First-principles data

LiGdBr4 in I41/a / HSE06 hybrid DFT / theoretical minimum direct band gap 4.67 eV
Mg2C3 in Pnnm, Mg 2p3/2 core level / HSE06 hybrid DFT / binding energy with respect to the top of the valence band 49.32 eV